Calculated properties

cubic Laves phase Os2U by r2SCAN meta-GGA => local magnetic moment on U 1.90 μ_B, local magnetic moment on Os -0.10 μ_B
CsO (Cmce), uniaxial [010] strain of +0.75% by GAM => minimum optical phonon frequency ω_min at the Γ point (imaginary modes negative) 31.26 cm^-1, average high-frequency dielectric constant 3.229, long-wavelength refractive index n_∞ averaged over polarisation directions 1.797
As3B3In2Sb2 (Imm2) by r2SCAN meta-GGA => density of states within about 0.2 eV of the Fermi energy 0.406 states/eV per atom
Ag6BaSe4 (I4/mmm) by r2SCAN meta-GGA => CIELAB lightness L* 63, redness (a*) -1, b* coordinate in CIELAB colour space 3, colour coordinate C* (CIELAB) 3
BaSn5 (P6/mmm) by r2SCAN meta-GGA => real part of the dielectric constant at a wavelength of 633 nm -11, ε″(633 nm) 17
AuCa5Rh2 (I4/mcm) by r2SCAN meta-GGA => DOS at E_F with SOC 0.57 per eV per atom
NiO6WZn2 (P21/c) by HSE06 hybrid DFT => calculated minimum vertical gap between the valence and conduction bands 3.67 eV, calculated energy gap including spin-orbit interaction 3.52 eV
CaCl9Mn2Tl3 (P-3m1) by r²SCAN+U+rVV10 => Néel transition temperature 35 K, mean-field ordering temperature 79 K, asymptotic Curie temperature -88 K, magnon bandwidth 7.9 meV, maximum magnon propagation speed 3.5 km/s, slowest magnon speed 1.3 km/s
TiTaFe4 (F-43m) by r2SCAN meta-GGA => real part of the dielectric constant at a wavelength of 633 nm -0.78, ε″(633 nm) 34
M-O4TaYb by r²SCAN and HSE06 => frequency of the most intense IR-active phonon 537 cm^-1, integrated molar absorption coefficient of the strongest IR band 1323 km/mol, sum of infrared (IR) band intensities 5979 km/mol, highest polar longitudinal optical phonon frequency 836 cm^-1
MgPt2Y (Fm-3m), neutral yttrium monovacancy (V(Y)), cell size N_atoms = 32 by HSE06 hybrid DFT => density of states within about 0.4 eV of the Fermi energy 0.330 states/eV per atom
Fe4Ga3Ge (P4/mmm) by DFT (PBEsol) => cell parameter a 2.847 angstrom, c lattice constant 11.41 angstrom, ρ_calc 9.064 g/cm3, average nearest-neighbor distance 2.456 angstrom, average distance from Ga to its 8 nearest neighbors 2.479 angstrom